compound; space group; case; functional; remark; result
Sr3RhPd; P2_1/c; -; r2SCAN; -; atomic volume 31.3 A^3/atom
La2Rh3Ir3B4; P2/m; -; r2SCAN; -; "La 5d projected DOS at the Fermi level (states/eV per La atom) 0.26; La 4f projected DOS at the Fermi level (states/eV per La atom) 0.072; Rh 4d projected DOS at the Fermi level (states/eV per Rh atom) 0.44; Ir 5d projected DOS at the Fermi level (states/eV per Ir atom) 0.47; B 2p projected DOS at the Fermi level (states/eV per B atom) 0.24"
Nb2Ge; I4/mcm; -; r2SCAN; metallic, and in good metals electrons carry most of the heat; "electronic thermal conductivity from the Wiedemann–Franz law at room temperature 11 W/m-K; B/G 2.00; longitudinal sound velocity 6.12 km s⁻¹; speed of sound (transverse waves) 3.35 km s⁻¹; average speed of sound 3.73 km s⁻¹; Debye temperature TD 432 K; glass limit of κ_lat 1.1 W/m-K"
melt-quenched amorphous O-Zn-Sn (20 at.% Zn and 20 at.% Sn, balance O); -; point defect Cu_i, site-averaged; HSE06; "this method missed its lab check; a learned potential made the glass; only 3 of 6 sites gave a value; often inside a band"; "vertical (Franck–Condon) +2 → +3 transition level above the VBM -0.63 eV; vertical CTL (+2 → +3) depth from the CBM 3.15 eV"
Y8BTe4Se3; R-3m; -; r²SCAN+rVV10; metallic, and in good metals electrons carry most of the heat; "B/G 1.61; longitudinal sound velocity 4.77 km s⁻¹; speed of sound (transverse waves) 2.78 km s⁻¹; average speed of sound 3.09 km s⁻¹; Debye temperature TD 311 K; glass limit of κ_lat 0.66 W/m-K"
C9H9F3N2O3S; P2_1; -; r²SCAN+rVV10; -; "sulfur electric field gradient (Vzz) -26.9 ×10²¹ V/m²; S-site field-gradient asymmetry parameter 0.66; magnitude of the S quadrupole coupling constant 45.1 MHz; highest S NQR frequency 24.1 MHz"
SiP2O7; P6_3/m; conduction-band electrons; r²SCAN + SOC; -; "(S²σ/τ)_max at room temperature 3.1 ×10¹⁰ W/(m K² s); (S²σ/τ)_max at T = 600 K 8.4 ×10¹⁰ W/(m K² s); (S²σ/τ)_max at T = 900 K 16 ×10¹⁰ W/(m K² s)"
SrNiPdSi; P-3m1; -; HSE06; doubtful: it includes the strain energy of another functional's geometry; energy relative to the R3m phase 1.17 meV per atom